Computed values

crystal & space group & case & theory & result \\
\hline
TiAlEu$_{2}$O$_{6}$ & P2$_{1}$/c & - & DFT-r2SCAN & ω$_{p}$ 0.54 eV; v$_{F}$,rms 0.30 ×10⁵ m/s; product of electrical resistivity ρ and carrier mean free path λ 52.8 ×10⁻¹⁶ Ω m²; smallest intraband plasma frequency 0.24 eV; maximum plasma frequency 0.73 eV; resistivity–mean free path product along the best axis 30.8 ×10⁻¹⁶ Ω m² \\
BiCuW2O8 & P-1 & (001) surface, ending in half a plane of Bi over O, from the bulk band edges & DFT-r2SCAN & surface electron affinity 3.2 eV \\